{"compound": "P63mc PbI2(0001) [4H polytype] on Pnma Sb2Se3(100)", "method": "r2SCAN+rVV10 with HSE06 band edges", "ΔE_v (PbI2 relative to Sb2Se3) [eV]": -1.07, "ΔE_c (PbI2 relative to Sb2Se3) [eV]": -0.214}
{"compound": "Fm-3m CsF(100) on Pm-3m CsPbBr3(100)", "method": "r2SCAN+rVV10 with HSE06 band edges", "ΔE_v (CsF relative to CsPbBr3) [eV]": -4.09, "ΔE_c (CsF relative to CsPbBr3) [eV]": 2.23}
{"compound": "Mg2Sn(110) [Fm-3m] with a SrCl2(110) [Fm-3m] overlayer, fit 2", "method": "r2SCAN+rVV10 with HSE06 band edges", "ΔE_v (SrCl2 relative to Mg2Sn) [eV]": -5.96, "ΔE_c (SrCl2 relative to Mg2Sn) [eV]": 0.650}
{"compound": "AlSb(110) [F-43m] with a CdSnAs2(110) [I-42d] overlayer", "method": "DFT-HSE06", "remark": "not checked against measurements", "ΔE_v (CdSnAs2 relative to AlSb) [eV]": -0.17, "ΔE_c (CdSnAs2 relative to AlSb) [eV]": -1.53}
{"compound": "LiCoO2(10-14) [R-3m] with a PbF4(001) [I4/mmm] overlayer", "method": "r2SCAN+rVV10 with HSE06 band edges", "ΔE_v (PbF4 relative to LiCoO2) [eV]": -1.67, "ΔE_c (PbF4 relative to LiCoO2) [eV]": -2.17}
{"compound": "In2O3(100) [Ia-3] with a ZrGeO4(001) [I41/a] overlayer", "method": "r2SCAN+rVV10 with HSE06 band edges", "ΔE_v (ZrGeO4 relative to In2O3) [eV]": -0.85, "ΔE_c (ZrGeO4 relative to In2O3) [eV]": 2.37}
{"compound": "SiGe(110) [F-43m] with a CuScO2(11-20) [P63/mmc] overlayer", "method": "r2SCAN+rVV10 with HSE06 band edges", "ΔE_v (CuScO2 relative to SiGe) [eV]": -0.99, "ΔE_c (CuScO2 relative to SiGe) [eV]": 1.66}
{"compound": "SnF4(001) [I4/mmm] with a LiF(100) [Fm-3m] overlayer, fit 2", "method": "r2SCAN+rVV10 with HSE06 band edges", "ΔE_v (LiF relative to SnF4) [eV]": 3.13, "ΔE_c (LiF relative to SnF4) [eV]": 9.44}
{"compound": "Ge(110) [Fd-3m] with a GaAs(110) [F-43m] overlayer", "method": "r2SCAN+rVV10", "ΔE_v (GaAs relative to Ge) [eV]": -0.56, "experiment": "the interface of GaAs with Ge: valence band offset 0.53 eV (in size, Ge grown on GaAs)"}
{"compound": "ZnSe(110) [F-43m] with a CuBr(110) [F-43m] overlayer", "method": "r2SCAN+rVV10 with HSE06 band edges", "remark": "not checked against measurements", "ΔE_v (CuBr relative to ZnSe) [eV]": 0.37, "ΔE_c (CuBr relative to ZnSe) [eV]": 0.21}
{"compound": "HfZrO4(001) [P-1] [baddeleyite (001)] with a GeSe(001) [Pnma] overlayer", "method": "r2SCAN+rVV10 with HSE06 band edges", "ΔE_v (GeSe relative to HfZrO4) [eV]": 3.42, "ΔE_c (GeSe relative to HfZrO4) [eV]": -0.616}
{"compound": "BaCu2O2(112) [I41/amd] with a Th3N4(0001) [R-3m] overlayer", "method": "r2SCAN+rVV10 with HSE06 band edges", "ΔE_v (Th3N4 relative to BaCu2O2) [eV]": 0.93, "ΔE_c (Th3N4 relative to BaCu2O2) [eV]": 0.59}
{"compound": "CuI(100) [F-43m] with a CdSnP2(100) [I-42d] overlayer, fit 2", "method": "DFT-HSE06", "remark": "not checked against measurements", "ΔE_v (CdSnP2 relative to CuI) [eV]": 0.20, "ΔE_c (CdSnP2 relative to CuI) [eV]": -1.14}
{"compound": "TiO2(101) [I41/amd] with a ZnSnF6(01-12) [R-3] overlayer", "method": "r2SCAN+rVV10 with HSE06 band edges", "ΔE_v (ZnSnF6 relative to TiO2) [eV]": -2.35, "ΔE_c (ZnSnF6 relative to TiO2) [eV]": 0.38}
{"compound": "I4/mmm CaO2(001) on P21/c La2SiO5(100)", "method": "r2SCAN+rVV10 with HSE06 band edges", "ΔE_v (CaO2 relative to La2SiO5) [eV]": 0.41}
{"compound": "C2/m Ga2O3(100) on P42/mnm SnO2(101)", "method": "r2SCAN+rVV10 with HSE06 band edges", "ΔE_v (Ga2O3 relative to SnO2) [eV]": 0.09, "ΔE_c (Ga2O3 relative to SnO2) [eV]": 1.41}